Computed values

compound  symmetry  system  method  remark  result
trigonal VTi2SiC4  P3m1  -  r2SCAN  without LO-TO splitting  ω_max(Γ) 788 cm⁻¹
rhombohedral ordered Na0.8K0.2I  R-3m  in the Na4AgI5 lattice  r2SCAN  -  me* 0.29 m₀
hexagonal KSnAs  P6_3mc  at 600 kelvin  r2SCAN+rVV10  -  lattice thermal conductivity along the a axis 1.9 W/m-K; lattice contribution to the b-axis thermal conductivity 1.9 W/m-K; LTC along the c-axis 1.0 W/m-K
tetragonal CaRu2P2  I4/mmm  -  HSE06 with spin–orbit coupling  -  undoped electrical conductivity over relaxation time at 300 K 430 ×10¹⁸ per Ω m s; undoped electrical conductivity over relaxation time at 600 K 430 ×10¹⁸ per Ω m s; undoped electrical conductivity over relaxation time at 900 K 430 ×10¹⁸ per Ω m s
orthorhombic Y2GaAlGe  Pmmn  -  r2SCAN  -  imaginary dielectric function ε2 (interband only) at 3 eV 11; imaginary dielectric function ε2 (interband only) at 5 eV 10
orthorhombic Pt2Au2ZrO5  Pmn2_1  -  r2SCAN  -  ρ 11.87 g/cm³; ΔE vs. competing phases 175 meV atom⁻¹; E_coh per atom 5.05 eV/atom
orthorhombic V2Ru2Pt3Au  Fmmm  -  SevenNet-l3i5 (machine-learned potential)  -  K0 246 GPa
rhombohedral CuGaTe2 (copper gallium telluride)  R3m  -  r2SCAN+rVV10  -  plasma frequency 1.36 eV; root-mean-square Fermi velocity 3.72 ×10⁵ m/s; λ × ρ0 105 ×10⁻¹⁶ Ω m²; ħω_p,min 1.24 eV; ħω_p (max) 1.42 eV; ρλ product along the best axis 96.9 ×10⁻¹⁶ Ω m²